Simulation summary

formula	symmetry	method	result	observed
NpCuLiO4	Imma, orthorhombic	r2SCAN meta-GGA	DOS(EF) (with SOC) 0.14 per eV per atom	-
Y4TeSeS2	P2/m	r2SCAN meta-GGA	DOS(EF) (with SOC) 0.30 per eV per atom	-
AuNi2AgO4	P-6m2, hexagonal	r2SCAN+U	DOS(EF) (with SOC) 0.47 per eV per atom	-
W2Ti	I4/mmm, tetragonal	r2SCAN meta-GGA	DOS(EF) (with SOC) 0.85 per eV per atom; cohesive energy with SOC 6.63 eV/atom	-
HfMnB4	Pbam	r2SCAN meta-GGA	DOS(EF) (with SOC) 0.23 per eV per atom; cohesive energy with SOC 6.34 eV/atom	-
Sn2Au7Ca3Ge2	Imm2, orthorhombic	r2SCAN meta-GGA	DOS(EF) (with SOC) 0.34 per eV per atom	-
CuHfSi2	P4/nmm, tetragonal	r2SCAN meta-GGA	DOS(EF) (with SOC) 0.34 per eV per atom; cohesive energy with SOC 5.28 eV/atom	-
Zn3Au5La2	Ibam, orthorhombic	r2SCAN meta-GGA	DOS(EF) (with SOC) 0.47 per eV per atom	-
BiAuZr6	I4/mmm, tetragonal	r2SCAN meta-GGA	DOS(EF) (with SOC) 1.10 per eV per atom	-
IrRhMnTi	F-43m, cubic	r2SCAN meta-GGA	DOS(EF) (with SOC) 0.19 per eV per atom; cohesive energy with SOC 5.65 eV/atom	-
TiCu5Sn2	P4/mmm	r2SCAN meta-GGA	DOS(EF) (with SOC) 0.32 per eV per atom	-
Ag2PtPdBa8	P2/m, monoclinic	r2SCAN meta-GGA	DOS(EF) (with SOC) 0.63 per eV per atom	-
RbKTl2Pb2	P4mm	r2SCAN meta-GGA	DOS(EF) (with SOC) 0.31 per eV per atom	-
Sn4Hf5	P63/mcm, hexagonal	r2SCAN meta-GGA	DOS(EF) (with SOC) 0.42 per eV per atom	-
La4Sn	Imma	r2SCAN meta-GGA	DOS(EF) (with SOC) 1.17 per eV per atom	-
PtY8P3Se4	R-3m, rhombohedral	r2SCAN meta-GGA	DOS(EF) (with SOC) 0.47 per eV per atom	-
IrSrGe	P-6m2, hexagonal	r2SCAN meta-GGA	DOS(EF) (with SOC) 0.67 per eV per atom	-
IrSrGe2	Cmcm, orthorhombic	r2SCAN meta-GGA	DOS(EF) (with SOC) 0.44 per eV per atom	-
Sr2PtAu	Amm2	r2SCAN meta-GGA	DOS(EF) (with SOC) 0.40 per eV per atom	-
Au6TiZr	C2/m, monoclinic	r2SCAN meta-GGA	DOS(EF) (with SOC) 0.48 per eV per atom	-
SnCo5La12	Immm, orthorhombic	r2SCAN meta-GGA	DOS(EF) (with SOC) 0.67 per eV per atom	-
UTl2Na3S6	C2/m, monoclinic	r2SCAN meta-GGA	DOS(EF) (with SOC) 0.34 per eV per atom	-
Sn3Pd2RhY3	P-62m, hexagonal	r2SCAN meta-GGA	DOS(EF) (with SOC) 0.38 per eV per atom	-
SnZn2Ba2Si	P-6m2, hexagonal	r2SCAN meta-GGA	DOS(EF) (with SOC) 0.21 per eV per atom	-
Y3PTe2	P-3m1, trigonal	r2SCAN+rVV10	DOS(EF) (with SOC) 0.40 per eV per atom	-
Al3Ga2IrSc3	P-62m, hexagonal	r2SCAN meta-GGA	DOS(EF) (with SOC) 0.32 per eV per atom	-
Pt	R-3m	r2SCAN meta-GGA	DOS(EF) (with SOC) 1.58 per eV per atom; cohesive energy with SOC 5.11 eV/atom	Pt (Fm-3m): cohesive energy = 565 kJ/mol (enthalpy of atomization)
BaAuZn	Immm	r2SCAN meta-GGA	DOS(EF) (with SOC) 0.54 per eV per atom	-
SnBa	Cmcm, orthorhombic	r2SCAN meta-GGA	DOS(EF) (with SOC) 0.25 per eV per atom	-
SnMgSc	Pnma, orthorhombic	r2SCAN meta-GGA	DOS(EF) (with SOC) 0.57 per eV per atom	-
InAu12Mg3	P4/mmm, tetragonal	r2SCAN meta-GGA	DOS(EF) (with SOC) 0.31 per eV per atom	-
Sn2Pd4SrBa	P-6m2, hexagonal	r2SCAN meta-GGA	DOS(EF) (with SOC) 0.56 per eV per atom	-